DFT results

According to r²SCAN+rVV10 with HSE06 band edges, an iron-for-zinc substitution in rhombohedral ZnInAsTe in R3m (remark: further charges may be stable) has a no. of unpaired electrons for defect charge +1 of 5 and a no. of unpaired electrons for defect charge 0 of 4.